crystal & space group & method & result \\
\hline
Ga$_{2}$Te$_{2}$Se & Cc, no. 9 & r²SCAN+rVV10 & E$_{form}$ -0.48 eV/atom \\
YbSe$_{2}$ & P4/nmm, no. 129 & r2SCAN meta-GGA & real part of the dielectric constant at a wavelength of 633 nm -4.5; Im(ε) at 633 nm 2.7 \\
Y$_{2}$ScHfN$_{4}$ & P2/m, no. 10 & r2SCAN meta-GGA & lightness (L*) 35; colour parameter a* -5; b* (CIELAB color) -29; chroma C* 29 \\
Y$_{3}$CBi & Cmmm, no. 65 & r2SCAN meta-GGA & calculated density 6.66 g cm⁻³; energy relative to the most stable decomposition products -4 meV atom⁻¹; cohesive energy per atom 5.16 eV/atom; density of states at the Fermi level 0.50 per eV per atom \\
cubic NbC(100)/cubic LaAlO$_{3}$(110) stack & - & r²SCAN+rVV10 & shortest interatomic distance across the interface 2.12 Å; interface dipole Δ 0.324 eV \\
ZnGa$_{2}$SiAs$_{4}$ & I-42m, no. 121 & r²SCAN with spin–orbit coupling & thermopower S (undoped, a direction, 600 K) -541 μV K⁻¹; thermopower S (undoped, a direction, 900 K) -362 μV K⁻¹; intrinsic Seebeck coefficient along the c axis at 600 K -434 μV K⁻¹; intrinsic Seebeck coefficient along the c axis at 900 K -249 μV K⁻¹ \\
AgBe2AlTe4 & I-42m & HSE06 hybrid DFT & calculated E$_{gap}$ 2.42 eV \\
LiAgPb$_{2}$F$_{6}$ & R-3, no. 148 & HSE06 hybrid DFT & calculated E$_{gap}$ 5.01 eV \\
LaLuTa$_{2}$O$_{8}$ & C2, no. 5 & r²SCAN+D3(BJ) & E$_{form}$ -3.52 eV/atom \\
Co$_{3}$GaC & Pm-3m, no. 221 & HSE06 hybrid DFT & lowest optical phonon frequency at Γ (imaginary shown as negative) 164.9 cm-1 \\
Ba3Zr2S7 & P42/mnm & r²SCAN+rVV10 & Zr-site V$_{zz}$ -2.55 ×10²¹ V/m²; EFG asymmetry parameter η at the Zr site 0.50; magnitude of the Zr quadrupole coupling constant 10.8 MHz; highest zero-field quadrupole resonance frequency of the Zr nuclei 3.11 MHz \\
MgFeScO$_{4}$ & Imma, no. 74 & r²SCAN+U & square root of the a-axis mean-square displacement of Mg at 298 K 0.069 Å; square root of the b-axis mean-square displacement of Mg at 298 K 0.075 Å; square root of the c-axis mean-square displacement (MSD) of Mg at 298 K 0.070 Å; square root of the a-axis mean-square displacement of Fe at 298 K 0.060 Å; square root of the b-axis mean-square displacement of Fe at 298 K 0.063 Å; square root of the c-axis mean-square displacement (MSD) of Fe at 298 K 0.062 Å \\